{"compound": "RhIr2", "space_group": "P-3m1", "method": "r2SCAN", "unit cell volume [Å³]": 42.12, "number of atoms in the cell": 3}
{"compound": "Pd₂NiTi₃Ge₃", "space_group": "Amm2", "method": "HSE06", "unit cell volume (18 atoms) [Å³]": 266.8, "volume per atom [Å³]": 14.82}
{"compound": "Ga₆AgLa", "space_group": "P4/mmm", "method": "SOGGA11", "unit cell volume (Z = 1) [Å³]": 166.4, "volume per atom [Å³]": 20.80}
{"compound": "SbCl₃", "space_group": "I-43m", "method": "r2SCAN", "unit cell volume (32 atoms) [Å³]": 1564}
{"compound": "CuAuZr", "space_group": "P-6m2", "method": "PBEsol", "unit cell volume (3 atoms) [Å³]": 49.28}
{"compound": "BiLi₂SbO₆", "space_group": "R3", "method": "MACE-MPA-0 (machine-learned potential)", "unit cell volume (hexagonal axes) [Å³]": 370.6, "number of formula units Z": 3, "volume per atom [Å³]": 12.35}
{"compound": "NbTaSe", "space_group": "I4mm", "method": "r2SCAN+D3(BJ)", "unit cell volume (24 atoms) [Å³]": 447.3}
{"compound": "Mo₆TaNb₂", "space_group": "C2/m", "method": "r2SCAN", "unit cell volume [Å³]": 294.3, "number of atoms in the cell": 18}
{"compound": "Pb₃GeO", "space_group": "Imma", "method": "HSE06", "unit cell volume [Å³]": 483.4, "number of atoms in the cell": 20}
{"compound": "antiperovskite SnSr₃O", "method": "HSE06", "unit cell volume (Z = 1) [Å³]": 137.0, "volume per atom [Å³]": 27.40}
{"compound": "Ir₂W", "space_group": "C2/m", "method": "BEEF-vdW", "unit cell volume [Å³]": 180.8, "number of formula units Z": 4}
{"compound": "Al₄NiTi₂Si₂", "space_group": "I4/mmm", "method": "r2SCAN", "unit cell volume (18 atoms) [Å³]": 273.2}
{"compound": "SnPdAu₂", "space_group": "I-4m2", "method": "r2SCAN", "unit cell volume [Å³]": 142.8, "number of formula units Z": 2}
{"compound": "AgCl", "space_group": "P63mc", "method": "PBEsol", "unit cell volume (Z = 2) [Å³]": 101.7, "volume per atom [Å³]": 25.43}
{"compound": "VCd₁₁Hg₁₂O₂₄", "space_group": "C2/m", "method": "r2SCAN", "unit cell volume [Å³]": 1546, "number of formula units Z": 2, "volume per atom [Å³]": 16.10}
{"compound": "Ga4P3F3", "space_group": "Cm", "method": "PBEsol", "unit cell volume [Å³]": 339.3, "number of atoms in the cell": 20}
{"compound": "Zn₂₃Y₆P", "space_group": "Fm-3m", "method": "r2SCAN", "unit cell volume [Å³]": 2027, "number of formula units Z": 4}
{"compound": "Mg₅S₂Se₂Te", "space_group": "R3m", "method": "PBEsol", "unit cell volume (hexagonal axes) [Å³]": 777.5, "number of atoms in the cell": 30, "volume per atom [Å³]": 25.92}
{"compound": "Zn₂Cd₃MgSe₆", "space_group": "Cm", "method": "HSE06", "unit cell volume [Å³]": 637.1, "number of atoms in the cell": 24}
{"compound": "Y2OS2", "space_group": "P21/c", "method": "r2SCAN", "unit cell volume [Å³]": 386.4, "number of atoms in the cell": 20, "volume per atom [Å³]": 19.32}
{"compound": "CoRuSi₄", "space_group": "P4/mmm", "method": "PBEsol", "unit cell volume (6 atoms) [Å³]": 81.26, "volume per atom [Å³]": 13.54}
{"compound": "hexagonal-diamond Ge", "space_group": "P6₃/mmc", "method": "GFN1-xTB (tight binding)", "unit cell volume [Å³]": 97.39, "number of atoms in the cell": 4}
{"compound": "tetragonal BaPbO3", "space_group": "I4/mcm", "method": "SevenNet-l3i5+D3(BJ) (machine-learned potential)", "unit cell volume [Å³]": 322.6, "number of atoms in the cell": 20}
{"compound": "Sc4La", "space_group": "I4/m", "method": "r2SCAN", "unit cell volume [Å³]": 270.5, "number of atoms in the cell": 10, "volume per atom [Å³]": 27.05}